Task: estimate the r²SCAN result for the (02-21) surface of Rh3InSn (R-3m).
Answer: surface formation energy 1.32 J/m^2

Q: What does r²SCAN give for Ni6Zn5In intermetallic (Immm, no. 71)?
A: The maximum ρλ over the transport axes is 14.9 ×10⁻¹⁶ Ω m².

Q: What does r2SCAN+rVV10 give for silver antimonide (AgSb) (Cmcm, no. 63)?
A: The single-crystal elastic constant C44 is 42.4 GPa, the single-crystal elastic constant C55 is 6.9 GPa and the single-crystal elastic constant C66 is 16.8 GPa.

Task: estimate the r²SCAN result for HfV2Rh9 intermetallic (P-3m1, no. 164) ((0001)-plane biaxial strain: +0.8%).
Answer: lowest q = 0 optical phonon frequency ν_opt (minus sign if imaginary) 85.26 cm-1